{"formula": "Mg2Au4ZnIn", "sg": "R-3m", "xc": "r2SCAN", "computed band gap including spin-orbit coupling [eV]": 0.00}
{"formula": "Nd₃NiAlS₇", "sg": "P6₃, no. 173", "xc": "r2SCAN", "average phonon frequency of the Nd atoms [1/cm]": 107, "average phonon frequency of the Ni atoms [1/cm]": 145, "average phonon frequency of the Al atoms [1/cm]": 341, "average phonon frequency of the S atoms [1/cm]": 238}
{"formula": "Sc4TiPd5", "sg": "P4/mmm", "xc": "r2SCAN", "imaginary part of the interband dielectric function at 0.5 eV": 63, "imaginary part of the interband dielectric function at 0.75 eV": 22, "imaginary part of the interband dielectric function at 1 eV": 21, "imaginary part of the interband dielectric function at 1.25 eV": 12, "imaginary part of the interband dielectric function at 1.5 eV": 8.8, "imaginary part of the interband dielectric function at 2 eV": 5.4}
{"formula": "Ca₃Sb₂S₄Te₂", "sg": "R3̄m, no. 166", "case": "+1.5% biaxial strain parallel to (0001)", "xc": "MACE-MPA-0+D3(BJ) (machine-learned potential)", "lowest q = 0 optical phonon frequency ν_opt (minus sign if imaginary) [1/cm]": 29.91}
{"formula": "LaRh6Si3Sb", "sg": "P-6m2", "xc": "r2SCAN", "electronic density of states N(E_F) with SO coupling [per eV per atom]": 0.42}
{"formula": "1L-SnSb₂Te₄/1L-PbI₂", "xc": "r2SCAN+rVV10 with HSE06 band edges", "remark": "this method failed a lab check: barrier for holes", "hole barrier from PbI₂ into SnSb₂Te₄ [eV]": -1.806}
{"formula": "Zr3PdZn3", "sg": "Imm2", "xc": "r2SCAN", "incompressibility [GPa]": 115}
{"formula": "Cs₂Co₂PaO₆", "sg": "P2₁/m, no. 11", "xc": "r2SCAN+U", "net μ_spin (SOC) [μB per formula unit]": 0.99}
{"formula": "Cd₄S₃Te", "sg": "Pm, no. 6", "xc": "r2SCAN", "direction-averaged hole mass m_h (harmonic mean) [mₑ]": 0.337, "Hill shear modulus [GPa]": 15.72, "Young's modulus (Voigt–Reuss–Hill average) [GPa]": 42.96, "ν_VRH": 0.366, "polycrystalline longitudinal elastic wave velocity v_l [km s⁻¹]": 3.836}
{"formula": "Sc₃SiS₂", "sg": "Immm, no. 71", "case": "Hᵢ⁰ defect, supercell size: 30 atoms, reference: pure elements", "xc": "HSE06", "remark": "doubtful: it includes the strain energy of another functional's geometry", "energy of formation [eV]": 0.56}
{"formula": "Mg2WMoN4", "sg": "P-6m2", "xc": "r2SCAN", "total magnetic moment per atom [Bohr magnetons per atom]": 0.00}
{"formula": "MgAgIn14", "sg": "P4/mmm", "xc": "r2SCAN", "E_form [eV atom⁻¹]": -0.01}
{"formula": "Zr4N", "sg": "Cmce", "xc": "r2SCAN", "color coordinate L*": 78, "CIE 1976 a* coordinate": 1, "CIELAB b* (+ yellow, − blue)": 2, "metric chroma C*_ab": 2}
{"formula": "Cs₂PtCl₄F₂", "sg": "I4/mmm, no. 139", "xc": "r2SCAN+rVV10", "effective mass of conduction electrons within the a–b plane [mₑ]": 0.60}
{"formula": "SrLaMg₂", "sg": "P4/mmm, no. 123", "xc": "r2SCAN", "Sr 4d contribution to N(E_F) in states per eV per Sr atom": 0.79, "La 5d contribution to N(E_F) in states per eV per La atom": 1.22, "La 4f contribution to N(E_F) in states per eV per La atom": 0.15}
{"formula": "Pt2Se3", "sg": "R-3m", "xc": "optB86b-vdW", "D_calc [g/cc]": 10.31, "E_compound − E_competing phases [meV atom⁻¹]": 7, "electronic DOS g(E_F) [per eV per atom]": 0.29}
{"formula": "CoO₂", "sg": "Pbcn, no. 60", "xc": "r2SCAN+U", "real part ε_1 of the complex permittivity for 633 nm light": 5.0, "imaginary relative permittivity (2nk) at 633 nm": 4.6}
{"formula": "AgAl₅", "sg": "P1, no. 1", "xc": "LDA", "remark": "doubtful", "N(E) within ~0.2 eV of E_F [states/eV per atom]": 0.369}
{"formula": "TaH (110)", "sg": "Cccm, no. 66", "case": "terminated by Ta over TaH₂", "xc": "r2SCAN", "vacuum work function [eV]": 4.27}
{"formula": "PaN (100)", "sg": "Fm3̄m, no. 225", "xc": "r2SCAN", "surface energy γ [J m-2]": 1.90}
{"formula": "Ga3AlN4", "sg": "P3m1", "case": "+2.4% biaxial strain in the (0001) plane", "xc": "vdW-DF3-opt2", "energy relative to the unstrained structure [meV atom⁻¹]": 16.17, "avg. in-plane stress (+ = tension) [GPa]": 9.288}
{"formula": "Tm₆SeO₁₂", "sg": "R3̄, no. 148", "xc": "r2SCAN", "energy separation ΔE to the next valence band [eV]": 0.00}
{"formula": "Tl₂PuBr₂Cl₄", "sg": "C2/m, no. 12", "xc": "r2SCAN+U", "saturation magnetisation μ_0M_s [T]": 0.16}
{"formula": "Bi₂In₄S₉", "sg": "P2₁/m, no. 11", "xc": "r2SCAN + spin-orbit coupling", "undoped thermopower at 900 K with ∇T along the direction of best electrical conduction [μV/K]": -845, "thermoelectric power of the undoped crystal along its second-best conducting axis at 900 K [μV/K]": 277}